Computed values

Task: estimate the PET-OMat-S (machine-learned potential) result for Ag3ClBr2 (P-6m2).
Answer: unit cell volume 145.7 Å³ and number of formula units Z 1

Task: estimate the MACE-MPA-0 (machine-learned potential) result for ordered Zr0.125Ti0.875Si (Pmmm).
Answer: unit cell volume (16 atoms) 238.6 Å³